- Ag3SbO4 in P-43n, cubic, uniaxial strain ε = +1% along [110]: BEEF-vdW calculated E_gap 0.0 eV
- YZrPSe in R3m, rhombohedral, (11-20) face, 5.7 Å thick: DFT-r2SCAN calculated E_gap 0.0 eV
- CsZn2InCl6 in C2/c, monoclinic: r²SCAN+rVV10 calculated E_gap 3.4 eV
- LiTaOsSi in F-43m, cubic: DFT-r2SCAN calculated E_gap 0.7 eV
- Sc2Rh3Al9 in C2/c, monoclinic: DFT-r2SCAN calculated E_gap 0.0 eV
- PdSiS3 in Pbam, orthorhombic: DFT-HSE06 calculated E_gap 2.4 eV
- elpasolite K2LiAlF6: DFT-HSE06 calculated E_gap 10.2 eV
- L12 AgCu3: rev-vdW-DF2 calculated E_gap 0.0 eV